r²SCAN run on Lu2NbO5(OH) (space group P1) finished: unit cell volume (Z = 4) = 447.2 Å³
GGA-PBEsol run on Ba5Sb2OTe (space group P4/mmm, tetragonal) finished: volume of the unit cell (Z = 1) = 333.9 Å³, volume per atom = 37.10 Å³
r²SCAN run on SrCa3Au2 (space group Pmc21) finished: volume of the conventional unit cell = 361.2 Å³, number of atoms in the cell = 12, volume per atom = 30.10 Å³
BLYP run on intermetallic Sc5Sn3 (space group P63/mcm, hexagonal) finished: unit cell volume = 391.4 Å³, number of atoms in the cell = 16